With HSE, we obtain for AlCrO6V2 in Ibca a net moment of 0.00 μB/formula unit.
With HSE, we obtain for BaEr2CoO5 in Immm (remark: other calculations of this phase find no net moment) a total spin moment per formula unit of 9.0 μB.
With r²SCAN, we obtain for F3HfLi5O12Ta6 in P-6c2 a magnetic moment of 0.00 μB/formula unit.
With r²SCAN+U, we obtain for K2Co(SeO4)2·2H2O in P-1 a net magnetic moment of 0.00 μB per formula unit.
With vdW-DF2, we obtain for S3SeV2 in P3m1 (remark: another spin order may be lower) a magnetic moment of 1.84 μB/formula unit.
Calculations on AuNbTi in P4/nmm with r²SCAN yield a total spin moment of 0.00 μB per formula unit.
Calculations on β-hafnium nitride iodide with r²SCAN+D4 yield a total magnetic moment of 0.00 μB/formula unit.
With r²SCAN, we obtain for Ce2Ge7Ir12 in P-6 (remark: the magnetic order is undecided) a magnetic moment of 0.68 μB/formula unit.
Calculations on Na10SnW3S16 in I-4 with r²SCAN yield a magnetic moment per formula unit of 0.00 μB.
With r²SCAN, we obtain for D88 Si3Zr5 a total spin moment of 0.00 μB/formula unit.
Calculations on Ag2CoSn in F-43m with optB88-vdW (remark: another spin order may be lower) yield a magnetic moment of 0.79 μB/formula unit.
With r²SCAN, we obtain for lead tin fluoride in P4/mmm a total spin moment of 0.00 μB per formula unit.